Simulation summary

When β-Al0.75Ga1.25O3/β-Ga2O3 on β-Al0.25Ga1.75O3(010) is calculated with a dielectric-dependent hybrid+SOC, the conduction band step from the first layer to the second layer is -0.765 eV, the theoretical band gap Eg of the first layer is 5.848 eV and the theoretical band gap Eg of the second layer is 5.107 eV.

We ran a dielectric-dependent hybrid+SOC on the SrZr0.5Ti0.5O3/KNbO3 interface on a (001) SrZr0.5Ti0.5O3 substrate (remark: this method failed a lab check: barrier for electrons) and found that its conduction band step from the first layer to the second layer is -1.359 eV.

We ran a dielectric-dependent hybrid+SOC on the β-Ga2O3/β-In0.25Ga1.75O3 interface on a (001) β-Ga2O3 substrate and found that its conduction band step from the first layer to the second layer is -0.168 eV, its theoretical band gap Eg of the first layer is 5.041 eV and its theoretical band gap Eg of the second layer is 4.863 eV.

We ran a dielectric-dependent hybrid+SOC on the β-Al0.25Ga1.75O3/β-Ga2O3 interface on a (010) β-Al1.25Ga0.75O3 substrate and found that its conduction band step from the first layer to the second layer is -0.262 eV, its theoretical band gap Eg of the first layer is 5.501 eV and its theoretical band gap Eg of the second layer is 5.260 eV.

We ran HSE06+SOC on the In0.125Al0.875Sb/InAs interface on a (001) InAs substrate and found that its conduction band step from the first layer to the second layer is -1.36 eV, its valence band step from the second layer to the first layer is 0.340 eV, its theoretical band gap Eg of the first layer is 1.32 eV and its theoretical band gap Eg of the second layer is 0.300 eV.

When the Hg0.1875Cd0.1875Mg0.625S0.5Se0.1875Te0.3125/Cd0.875Mg0.125S interface on a (001) InP substrate is calculated with HSE06+SOC, the conduction band step from the first layer to the second layer is -0.334 eV, the valence band step from the second layer to the first layer is 0.716 eV, the theoretical band gap Eg of the first layer is 1.927 eV and the theoretical band gap Eg of the second layer is 2.309 eV.

When the InAs/Al0.5625Ga0.4375As0.3125Sb0.6875 interface on a (001) InAs substrate is calculated with HSE06+SOC, the conduction band step from the first layer to the second layer is 1.07 eV, the valence band step from the second layer to the first layer is -0.273 eV, the theoretical band gap Eg of the first layer is 0.300 eV and the theoretical band gap Eg of the second layer is 1.09 eV.

We ran HSE06+SOC on the InAs/In0.75Al0.1875Ga0.0625As interface on a (001) AlSb substrate and found that its conduction band step from the first layer to the second layer is 0.214 eV, its valence band step from the second layer to the first layer is 0.016 eV, its theoretical band gap Eg of the first layer is 0.175 eV and its theoretical band gap Eg of the second layer is 0.406 eV.

When the In0.4375Ga0.5625As0.5P0.5/In0.25Ga0.75As0.375P0.625 interface on a (001) GaAs substrate is calculated with HSE06+SOC, the conduction band step from the first layer to the second layer is 0.184 eV, the valence band step from the second layer to the first layer is 0.098 eV, the theoretical band gap Eg of the first layer is 1.352 eV and the theoretical band gap Eg of the second layer is 1.634 eV.

We ran HSE06+SOC on the Ge/Si0.34375Ge0.65625 interface on a (001) Si0.15625Ge0.84375 substrate and found that its conduction band step from the first layer to the second layer is -0.155 eV, its valence band step from the second layer to the first layer is 0.274 eV, its theoretical band gap Eg of the first layer is 0.710 eV and its theoretical band gap Eg of the second layer is 0.828 eV.

When the In0.0625Al0.9375As0.0625P0.9375/GaAs interface on a (001) In0.25Al0.75P substrate is calculated with HSE06+SOC, the conduction band step from the first layer to the second layer is 0.351 eV, the valence band step from the second layer to the first layer is -1.038 eV, the theoretical band gap Eg of the first layer is 2.073 eV and the theoretical band gap Eg of the second layer is 1.386 eV.

We ran a dielectric-dependent hybrid+SOC on the LaAlO3/NaNbO3 interface on a (001) LSAT substrate (remark: this method failed a lab check: barrier for electrons) and found that its conduction band step from the first layer to the second layer is -2.094 eV.